Computed values

## GaAlPSb (P-4m2), neutral Ga interstitial, 32-atom cell
r2SCAN results
maximum change in position of a host atom: 0.203 Å

## PtSe8Sn2Ti (#1), neutral Se_i center, periodic cell with 24 atoms
rVV10 results
maximum change in position of a host atom: 0.972 Å

## GeSb2Se4 (R3m), neutral Sb interstitial, 28-atom cell
rev-vdW-DF2 results
maximum change in position of a host atom: 2.388 Å